Crystal & Space group & System & Method & Result \\
\hline
MoTe8TiW2 & P-6m2, hexagonal & -0.75% uniaxial strain along [11-20] & r²SCAN+rVV10 & lowest optical phonon at the zone centre (negative if imaginary) 14.03 cm⁻¹ \\
BrEu3O4 & Cmcm, orthorhombic & - & DFT-r2SCAN & elastic constant (C44) 27.4 GPa; elastic constant (C55) 54.3 GPa; elastic constant (C66) 14.4 GPa \\
Mg5NiAu6 & Immm & - & DFT-r2SCAN & mean Bader charge (Mg) 1.62 e; mean Bader charge (Ni) 0.23 e; mean Bader charge (Au) -1.39 e \\
Hf3Ni7 & P-1, triclinic & - & DFT-r2SCAN & resistivity times mean free path along worst axis 27.0 ×10⁻¹⁶ Ω m² \\
Nb2Pd3 & Immm, orthorhombic & -3% uniaxial strain along [010] & DFT-HSE06 & computed band gap 0.00 eV \\
BaPtS2 & Cmcm, orthorhombic & - & DFT-HSE06 & computed band gap 0.90 eV \\
Zr3Pd4 & R-3 & (10-11) surface, ending in half a plane of Pd over Pd and Zr & DFT-r2SCAN & tensile surface stress averaged over directions 1.9 N/m \\
K2O6PuSc & Fm-3m, cubic & - & r²SCAN+U & largest spin moment within a sphere 1.24 μB \\